Computed values

r2SCAN meta-GGA run on MgLiB₃C₃ (space group P6₃22) finished: conventional cell volume (16 atoms) = 139.5 Å³, volume per atom = 8.720 Å³
r2SCAN meta-GGA run on Sc₂GeS (space group I4₁/amd) finished: conventional cell volume (Z = 4) = 311.4 Å³
r2SCAN+rVV10 run on RhTl₅O₄ (space group C2/m) finished: conventional cell volume = 374.8 Å³, number of atoms in the cell = 20
r2SCAN meta-GGA run on In₃AlZn₂Sc₆ (space group I4mm) finished: conventional cell volume = 492.0 Å³, number of formula units Z = 2
r2SCAN meta-GGA run on BiInCs₂I₆ (space group R-3) finished: conventional cell volume (hexagonal axes) = 1485 Å³, number of formula units Z = 3, volume per atom = 49.51 Å³
r2SCAN meta-GGA run on Bi₃Cd₄K (space group R-3m) finished: conventional cell volume (hexagonal axes, 24 atoms) = 795.8 Å³
r2SCAN meta-GGA run on PtHoAs (space group P6₃/mmc) finished: conventional cell volume = 238.0 Å³, number of atoms in the cell = 12
r2SCAN meta-GGA run on Cs2HfBr3I3 (space group R3m) finished: conventional cell volume (hexagonal axes) = 1128 Å³, number of formula units Z = 3